First-principles data

LDA run on IrCo4Ni in P3m1 finished: volume of the conventional unit cell = 65.54 Å³, number of formula units Z = 1, volume per atom = 10.92 Å³
LDA run on monoclinic Y6C2NO3 in C2/m finished: volume of the conventional unit cell (Z = 2) = 338.3 Å³
r²SCAN+rVV10 run on orthorhombic Cs2Au2VTe4 in C222 finished: unit cell volume (Z = 2) = 612.2 Å³
r²SCAN run on monoclinic Y2Sc3Pt2 in C2/m finished: volume of the unit cell = 329.3 Å³, number of atoms in the cell = 14
HSE06+D3(BJ) run on triclinic W4Se5STe2 in P1 finished: volume of the conventional unit cell = 237.7 Å³, number of formula units Z = 1, volume per atom = 19.81 Å³
PBEsol run on orthorhombic ordered Sn0.5Si0.5O2 in Pmma finished: unit cell volume = 266.9 Å³, number of atoms in the cell = 12, volume per atom = 22.24 Å³
HISS run on orthorhombic Ti2TaC3 in Immm finished: cell volume (Z = 2) = 122.9 Å³, volume per atom = 10.24 Å³
r²SCAN run on Sc6Sn2B3 in I4/mmm finished: unit cell volume (Z = 2) = 415.1 Å³
PBEsol run on TiNbO4 in C2/m finished: unit-cell volume (Z = 4) = 301.2 Å³, volume per atom = 12.55 Å³
GFN1-xTB (tight binding) run on triclinic ZrGeSi4N8 in P1 finished: unit-cell volume = 156.7 Å³, number of atoms in the cell = 14
r²SCAN+rVV10 run on orthorhombic AlSi2Bi in Pmm2 finished: cell volume = 1754 Å³, number of formula units Z = 20
r²SCAN+rVV10 run on cubic IrCoCuAl in F-43m finished: unit cell volume (Z = 4) = 199.7 Å³, volume per atom = 12.48 Å³
r²SCAN run on orthorhombic MgRh3Sn2 in Cmmm finished: cell volume V (12 atoms) = 192.7 Å³
LDA run on tetragonal Mg2TiAl in P4/mmm finished: conventional cell volume (4 atoms) = 70.81 Å³
SOGGA run on monoclinic ordered SrCaMgSb0.5As0.5P in Cm finished: unit cell volume (20 atoms) = 516.7 Å³
r²SCAN+rVV10 run on orthorhombic CH3I in Pnma finished: unit-cell volume (Z = 4) = 305.2 Å³
r²SCAN run on Ir2Sn2Si in P63/mmc finished: volume of the conventional unit cell = 191.4 Å³, number of atoms in the cell = 10
MACE-MPA-0 (machine-learned potential) run on RhPt in P4/mmm finished: volume of the unit cell = 29.70 Å³, number of atoms in the cell = 2
GFN1-xTB (tight binding) run on orthorhombic BAl6P2As5 in Imm2 finished: unit cell volume = 565.3 Å³, number of atoms in the cell = 28
r²SCAN+rVV10 run on rhombohedral LuBr3 in R-3c finished: conventional cell volume (hexagonal axes) = 738.7 Å³, number of atoms in the cell = 24
r²SCAN run on orthorhombic K2NiAs2 in Cmcm finished: volume of the unit cell = 526.6 Å³, number of atoms in the cell = 20
HSE06 run on Cu2SiTe2S in Cm finished: unit-cell volume (Z = 2) = 276.6 Å³, volume per atom = 23.05 Å³
PET-OMAD-S+D3(BJ) (machine-learned potential) run on AgNbO3 in C2/m finished: volume of the unit cell = 251.9 Å³, number of formula units Z = 4
r²SCAN run on trigonal CoAg6Sn in P3 finished: conventional cell volume (80 atoms) = 1375 Å³, volume per atom = 17.19 Å³
r²SCAN+U run on tetragonal YPu4O10 in I4/m finished: cell volume = 388.2 Å³, number of formula units Z = 2, volume per atom = 12.94 Å³
PBEsol run on tetragonal ordered Cd0.6Zn0.4Te in I-4m2 finished: unit cell volume = 631.1 Å³, number of atoms in the cell = 20, volume per atom = 31.55 Å³
PBE run on La3Cu3Sb4 in I-43d finished: volume of the conventional unit cell (40 atoms) = 972.4 Å³
optB86b-vdW run on MoSi2-type Hf2Cu in I4/mmm finished: unit cell volume = 110.0 Å³, number of atoms in the cell = 6
LAK run on tetragonal MoPtNi2 in I4/mmm finished: unit cell volume = 107.3 Å³, number of atoms in the cell = 8, volume per atom = 13.41 Å³
r²SCAN run on tetragonal ThC2 in P42/mmc finished: volume of the unit cell = 96.36 Å³, number of formula units Z = 2
SevenNet-l3i5 (machine-learned potential) run on CsVMo2O8 in P-3m1 finished: unit cell volume (Z = 1) = 245.4 Å³
PBEsol run on tetragonal Cu5Zn4Sn in P4/mmm finished: volume of the conventional unit cell (Z = 1) = 134.1 Å³, volume per atom = 13.41 Å³